DFT results

formula & theory & remark & result \\
\hline
RuAl (110) (Pm$\bar{3}$m) on top of ZnAl$_2$S$_4$ (110) (Fd$\bar{3}$m) & r2SCAN+rVV10 with HSE06 band edges & this method failed a lab check: a barrier's change between two metals on one substrate & n-type Schottky barrier 0.88 eV; p-type Schottky barrier 2.53 eV \\
Cd on AlGaN2(10-10) & r2SCAN with HSE06 band edges & this method failed its lab check & n-type Schottky barrier 1.90 eV; p-type Schottky barrier 2.28 eV \\
ScGe on c-BN(110) & r2SCAN with HSE06 band edges & this method failed its lab check & n-type Schottky barrier 2.70 eV; p-type Schottky barrier 3.08 eV \\
monolayer Sb2Te3 on VN(100) & r2SCAN+rVV10 with HSE06 band edges & this method failed a lab check: a barrier's change between two contacts, against spectra & n-type Schottky barrier -0.271 eV; p-type Schottky barrier 1.01 eV \\
Mo (110)/B-type pentoxide-structured Nb$_2$O$_5$ (100) interface & r2SCAN+rVV10 with HSE06 band edges & - & n-type Schottky barrier 0.463 eV \\
Ti$_2$AlN (0001) (P6$_3$/mmc) on top of TiO$_2$ (101) (I4$_1$/amd) & r2SCAN+rVV10 with HSE06 band edges & this method failed a lab check: a barrier's change between two metals on one substrate & n-type Schottky barrier 0.07 eV; p-type Schottky barrier 3.52 eV \\
Au (111) (Fm$\bar{3}$m) on top of MgTiO$_3$ (0001) (R$\bar{3}$) & r2SCAN+rVV10 with HSE06 band edges & this method failed a lab check: a barrier's change between two metals on one substrate & n-type Schottky barrier 2.75 eV; p-type Schottky barrier 2.52 eV \\
Fm-3m Al(110) on C2/c CaGa4O7(110) & r2SCAN+rVV10 with HSE06 band edges & this method failed a lab check: a barrier's change between two metals on one substrate & n-type Schottky barrier 0.258 eV; p-type Schottky barrier 4.23 eV \\
Pm-3m YMg(110) on Fm-3m CaF2(110) & r2SCAN+rVV10 with HSE06 band edges & this method failed a lab check: a barrier's change between two metals on one substrate & n-type Schottky barrier 1.54 eV; p-type Schottky barrier 7.95 eV \\
Pt (110) (Fm$\bar{3}$m) on top of ScAlN$_2$ (110) (Pmc2$_1$) [wurtzite (10-10)] & r2SCAN+rVV10 with HSE06 band edges & this method failed a lab check: a barrier's change between two metals on one substrate & n-type Schottky barrier 2.65 eV; p-type Schottky barrier 1.56 eV \\
Nb$_3$Ir on an InGaAs$_2$ (001) substrate & r2SCAN with HSE06 band edges & this method failed its lab check & n-type Schottky barrier -0.01 eV; p-type Schottky barrier 0.53 eV \\
Lu on an InGaAs$_2$ (001) substrate & r2SCAN with HSE06 band edges & this method failed a lab check: a barrier's change between two contacts on one III–V crystal; this method failed a lab check: a barrier's change between two nitrides or other such compounds on Si or Ge & n-type Schottky barrier -0.473 eV; p-type Schottky barrier 0.992 eV \\
ScGe (010) (Cmcm) on top of BaTiO$_3$ (11$\bar{2}$0) (R3m) & r2SCAN+rVV10 with HSE06 band edges & this method failed a lab check: a barrier's change between two metals on one substrate & n-type Schottky barrier 0.237 eV; p-type Schottky barrier 3.43 eV \\
Cu (111) (Fm$\bar{3}$m) on top of LaAsTe (101) (Pnma) & r2SCAN+rVV10 with HSE06 band edges & this method failed a lab check: a barrier's change between two metals on one substrate & n-type Schottky barrier 0.13 eV \\
NiTe$_2$ (0001) (P$\bar{3}$m1) on top of RbLaO$_2$ (0001) (R$\bar{3}$m) & r2SCAN+rVV10 with HSE06 band edges & this method failed a lab check: a barrier's change between two metals on one substrate & n-type Schottky barrier 4.05 eV; p-type Schottky barrier 0.700 eV \\
Fm-3m Pt(110) on P31c Ge3N4(10-10) & r2SCAN+rVV10 with HSE06 band edges & this method failed a lab check: a barrier's change between two metals on one substrate & n-type Schottky barrier 2.03 eV; p-type Schottky barrier 1.80 eV \\